Simulation summary

When Nb3Al3C (Fd-3m) is calculated with r2SCAN, the strain at ultimate tensile strength (UTS) is 32 % and the ideal tensile strength along ⟨100⟩ is 28.6 GPa.